First-principles data

Calculations on Dy2VO5 [No. 14] with r2SCAN+U yield an elastic constant (C46) of 3.1 GPa.

With r2SCAN, we obtain for Ca2CuIrO6 [No. 12] an elastic constant (C11) of 162 GPa, an elastic constant (C12) of 81.5 GPa, an elastic constant (C13) of 81.4 GPa, an elastic constant (C22) of 243 GPa, an elastic constant (C23) of 114 GPa and an elastic constant (C33) of 260 GPa.